{"compound": "W2Mo", "space_group": "Fmmm, #69", "method": "DFT (r2SCAN)", "conventional cell volume (12 atoms) [Å³]": 189.8}
{"compound": "Rh5Cu", "space_group": "C2/m, #12", "method": "PET-OMAD-S (machine-learned potential)", "unit cell volume (Z = 2) [Å³]": 158.2}
{"compound": "PbGeSi4N8", "space_group": "I-4", "method": "DFT (PBE)", "unit cell volume [Å³]": 315.4, "number of atoms in the cell": 28, "volume per atom [Å³]": 11.26}
{"compound": "Hf2GeAs3", "space_group": "P-4m2", "method": "DFT (r2SCAN)", "volume of the unit cell (6 atoms) [Å³]": 111.7}
{"compound": "CoTcO3", "space_group": "R-3, #148", "method": "DFT (r2SCAN)", "unit cell volume (hexagonal axes, 30 atoms) [Å³]": 318.0, "volume per atom [Å³]": 10.60}
{"compound": "CaO2", "space_group": "C2/c, #15", "method": "DFT (PBEsol)", "volume of the unit cell [Å³]": 145.2, "number of formula units Z": 4}
{"compound": "MgYPtGe2", "space_group": "I-4m2, #119", "method": "OFR2", "conventional cell volume [Å³]": 183.2, "number of formula units Z": 2, "volume per atom [Å³]": 18.32}
{"compound": "P-AuBr", "method": "HSE06+D3", "conventional cell volume (Z = 4) [Å³]": 215.0, "volume per atom [Å³]": 26.87}